r2SCAN+rVV10 predicts that C14H12N4O4 [No. 7] has a N 2p PDOS per atom integrated over occupied states of 3.2 and a band center ε_2p − E_VBM of occupied N states of -6.02 eV.

r2SCAN+rVV10 predicts that CaC2S2O6F6 [No. 148] has a F 2p PDOS per atom integrated over occupied states of 5.3 and a band center ε_2p − E_VBM of occupied F states of -4.71 eV.

r2SCAN+rVV10 gives RbCu2I3 [Cmcm] a Rb 4p PDOS per atom integrated over occupied states of 6.0, a band center ε_4p − E_VBM of occupied Rb states of -11.10 eV, a Cu 3d PDOS per atom integrated over occupied states of 9.9, a band center ε_3d − E_VBM of occupied Cu states of -1.36 eV, an I 5p PDOS per atom integrated over occupied states of 5.5 and a band center ε_5p − E_VBM of occupied I states of -2.80 eV.

r2SCAN+rVV10 gives Sb2S6O21 [P-1] a Sb 5s PDOS per atom integrated over occupied states of 1.8, a band center ε_5s − E_VBM of occupied Sb states of -5.64 eV, a Sb 5p PDOS per atom integrated over occupied states of 1.3, a band center ε_5p − E_VBM of occupied Sb states of -5.46 eV, a S 3p PDOS per atom integrated over occupied states of 1.3 and a band center ε_3p − E_VBM of occupied S states of -6.59 eV.

r2SCAN+rVV10 predicts that C4H12N2O13Si6 [No. 15] has a N 2p PDOS per atom integrated over occupied states of 3.7, a band center ε_2p − E_VBM of occupied N states of -6.22 eV, a H 1s PDOS per atom integrated over occupied states of 0.6, a band center ε_1s − E_VBM of occupied H states of -5.29 eV, a Si 3p PDOS per atom integrated over occupied states of 0.9 and a band center ε_3p − E_VBM of occupied Si states of -5.24 eV.

r²SCAN predicts that Cs5RbAu6 [No. 71] has a Cs 5p PDOS per atom integrated over occupied states of 6.0, a band center ε_5p − E_VBM of occupied Cs states of -8.75 eV, a Rb 4p PDOS per atom integrated over occupied states of 6.0, a band center ε_4p − E_VBM of occupied Rb states of -11.31 eV, an Au 5d PDOS per atom integrated over occupied states of 9.9 and a band center ε_5d − E_VBM of occupied Au states of -2.34 eV.

r²SCAN gives VAgGa [No. 129] a Ga 4p PDOS per atom integrated over occupied states of 2.5 and a mean energy of the filled gallium 4p states measured from the Fermi level of -3.32 eV.

r2SCAN+U predicts that CeYbSi2O7 [No. 5] has a Ce 5d PDOS per atom integrated over occupied states of 1.2, a mean energy of the filled cerium 5d states measured from the Fermi level of -5.05 eV, a Ce 4f PDOS per atom integrated over occupied states of 1.1, a mean energy of the filled cerium 4f states measured from the Fermi level of -0.70 eV, an Yb 5d PDOS per atom integrated over occupied states of 1.0 and a mean energy of the filled ytterbium 5d states measured from the Fermi level of -4.88 eV.

r²SCAN predicts that A15 Nb3Al has a Nb 4d PDOS per atom integrated over occupied states of 4.3, a mean energy of the filled niobium 4d states measured from the Fermi level of -1.84 eV, an Al 3p PDOS per atom integrated over occupied states of 2.2 and a mean energy of the filled aluminum 3p states measured from the Fermi level of -2.50 eV.

r2SCAN+U gives ZnMn2GaO6 [P1] a Ga 4p PDOS per atom integrated over occupied states of 0.7, a band center ε_4p − E_VBM of occupied Ga states of -5.04 eV, an O 2p PDOS per atom integrated over occupied states of 5.0 and a band center ε_2p − E_VBM of occupied O states of -3.88 eV.

r²SCAN predicts that Ta3Nb3Rh2 [No. 155] has a Ta 5d PDOS per atom integrated over occupied states of 3.9, a mean energy of the filled tantalum 5d states measured from the Fermi level of -2.38 eV, a Nb 4d PDOS per atom integrated over occupied states of 4.2, a mean energy of the filled niobium 4d states measured from the Fermi level of -2.35 eV, a Rh 4d PDOS per atom integrated over occupied states of 8.1 and a mean energy of the filled rhodium 4d states measured from the Fermi level of -3.33 eV.

r²SCAN predicts that Sr3La2N4 [C2/m] has a La 5d PDOS per atom integrated over occupied states of 1.9, a mean energy of the filled lanthanum 5d states measured from the Fermi level of -2.20 eV, a La 4f PDOS per atom integrated over occupied states of 0.2, a mean energy of the filled lanthanum 4f states measured from the Fermi level of -1.15 eV, a N 2p PDOS per atom integrated over occupied states of 4.3 and a mean energy of the filled nitrogen 2p states measured from the Fermi level of -1.10 eV.

r²SCAN predicts that Ca2MnPt4Ga3 [No. 115] has a Mn 3d PDOS per atom integrated over occupied states of 5.5, a mean energy of the filled manganese 3d states measured from the Fermi level of -3.35 eV, a Pt 5d PDOS per atom integrated over occupied states of 9.1, a mean energy of the filled platinum 5d states measured from the Fermi level of -3.71 eV, a Ga 4s PDOS per atom integrated over occupied states of 1.4 and a mean energy of the filled gallium 4s states measured from the Fermi level of -6.90 eV.

r²SCAN gives Zn4Ga5Al2 [Immm] a Zn 3d PDOS per atom integrated over occupied states of 10, a mean energy of the filled zinc 3d states measured from the Fermi level of -7.85 eV, a Ga 4s PDOS per atom integrated over occupied states of 1.2, a mean energy of the filled gallium 4s states measured from the Fermi level of -6.21 eV, a Ga 4p PDOS per atom integrated over occupied states of 2.4 and a mean energy of the filled gallium 4p states measured from the Fermi level of -4.10 eV.

r²SCAN predicts that tetragonal SnP has a Sn 5s PDOS per atom integrated over occupied states of 1.5, a mean energy of the filled tin 5s states measured from the Fermi level of -7.14 eV, a Sn 5p PDOS per atom integrated over occupied states of 2.1, a P 3p PDOS per atom integrated over occupied states of 3.7 and a mean energy of the filled phosphorus 3p states measured from the Fermi level of -3.66 eV.

r²SCAN predicts that SrCaNi4Ge2 [No. 187] has a Ni 3d PDOS per atom integrated over occupied states of 9.0, a mean energy of the filled nickel 3d states measured from the Fermi level of -1.88 eV, a Ge 4s PDOS per atom integrated over occupied states of 1.5, a mean energy of the filled germanium 4s states measured from the Fermi level of -9.46 eV, a Ge 4p PDOS per atom integrated over occupied states of 3.6 and a mean energy of the filled germanium 4p states measured from the Fermi level of -3.51 eV.

r²SCAN predicts that Rh5In4Ga [No. 123] has a Ga 4s PDOS per atom integrated over occupied states of 1.0, a mean energy of the filled gallium 4s states measured from the Fermi level of -7.82 eV, a Ga 4p PDOS per atom integrated over occupied states of 2.0 and a mean energy of the filled gallium 4p states measured from the Fermi level of -4.39 eV.

r2SCAN+U predicts that V3(PO4)2 [No. 14] has a V 3d PDOS per atom integrated over occupied states of 3.5, a band center ε_3d − E_VBM of occupied V states of -0.94 eV, a P 3p PDOS per atom integrated over occupied states of 1.0, a band center ε_3p − E_VBM of occupied P states of -8.23 eV, an O 2p PDOS per atom integrated over occupied states of 5.0 and a band center ε_2p − E_VBM of occupied O states of -5.99 eV.

r²SCAN gives UCoGa5 [No. 123] a U 6d PDOS per atom integrated over occupied states of 3.2, a mean energy of the filled uranium 6d states measured from the Fermi level of -3.33 eV, a U 5f PDOS per atom integrated over occupied states of 2.9, a mean energy of the filled uranium 5f states measured from the Fermi level of -0.83 eV, a Co 3d PDOS per atom integrated over occupied states of 7.9 and a mean energy of the filled cobalt 3d states measured from the Fermi level of -1.87 eV.

r²SCAN predicts that Rh5GeSi2 [No. 55] has a Rh 4d PDOS per atom integrated over occupied states of 8.4, a mean energy of the filled rhodium 4d states measured from the Fermi level of -3.04 eV, a Ge 4s PDOS per atom integrated over occupied states of 1.3, a mean energy of the filled germanium 4s states measured from the Fermi level of -10.05 eV, a Ge 4p PDOS per atom integrated over occupied states of 2.7 and a mean energy of the filled germanium 4p states measured from the Fermi level of -4.57 eV.

r²SCAN predicts that BaPt2Ga5 [No. 71] has a Ba 5p PDOS per atom integrated over occupied states of 5.9, a mean energy of the filled barium 5p states measured from the Fermi level of -13.45 eV, a Pt 5d PDOS per atom integrated over occupied states of 8.9, a mean energy of the filled platinum 5d states measured from the Fermi level of -4.01 eV, a Ga 4s PDOS per atom integrated over occupied states of 1.2 and a mean energy of the filled gallium 4s states measured from the Fermi level of -6.42 eV.

r²SCAN predicts that LiTaFeGe [No. 216] has a Ge 4p PDOS per atom integrated over occupied states of 3.3 and a band center ε_4p − E_VBM of occupied Ge states of -3.73 eV.

r²SCAN predicts that PaO2F [No. 156] has a Pa 6d PDOS per atom integrated over occupied states of 1.4, a band center ε_6d − E_VBM of occupied Pa states of -3.29 eV, a Pa 5f PDOS per atom integrated over occupied states of 1.4, a band center ε_5f − E_VBM of occupied Pa states of -1.86 eV, an O 2p PDOS per atom integrated over occupied states of 4.6 and a band center ε_2p − E_VBM of occupied O states of -1.66 eV.

r²SCAN gives MoPt9In2 [No. 123] a Mo 4d PDOS per atom integrated over occupied states of 5.0, a mean energy of the filled molybdenum 4d states measured from the Fermi level of -3.63 eV, a Pt 5d PDOS per atom integrated over occupied states of 9.0, a mean energy of the filled platinum 5d states measured from the Fermi level of -3.53 eV, an In 5s PDOS per atom integrated over occupied states of 1.2 and a mean energy of the filled indium 5s states measured from the Fermi level of -6.62 eV.